Simulation summary

formula	space group	theory	remark	net magnetic moment [μB per formula unit]
CuCrCl3Br	P1	GGA-PBEsol	not the ground state	0.00
Ti4Al7B24	P6mm, #183	r²SCAN	-	0.00
YAl2C2	P-3m1, #164	r²SCAN	-	0.00
Cu2MnHfS4	I-42m, #121	r2SCAN+rVV10	-	0.00
Rh3Co3Al2	P-6m2, #187	GGA-PBEsol	doubtful; another spin order may be lower	5.34
YSnSbO6	P-31c, #163	r²SCAN	-	0.00
SiAsS	P2221	HSE06+D3	-	0.00
stannite Cu2MnSnS4	I-42m	DFT-LDA	other calculations of this phase find no net moment	4.41